First-principles data

## hexagonal Ir₂Y (P6₃/mmc)
DFT-r2SCAN results
volume of the conventional unit cell (Z = 4): 213.6 Å³

## trigonal CsSb₂Sn₃V₃ (P3m1)
DFT-PBEsol results
volume of the conventional unit cell (Z = 1): 240.8 Å³

## tetragonal hafnium germanate (P-4m2)
SevenNet-l3i5 (machine-learned potential) results
volume of the conventional unit cell (Z = 1): 65.04 Å³

## C11H8Fe2O8S3 (P-1)
r2SCAN+rVV10 results
volume of the conventional unit cell: 802.6 Å³
number of atoms in the cell: 64